## π-phase Al$_9$FeMg$_3$Si$_5$
DFT-r2SCAN results
rms displacement of Si along c at 298 K: 0.093 Å
rms thermal displacement of Si atoms normal to the c axis at 298 K: 0.081 Å